Calculated properties

Task: estimate the rev-vdW-DF2 result for O6SbSn2Ta (No. 25).
Answer: unit-cell volume 159.3 Å³ and number of atoms in the cell 10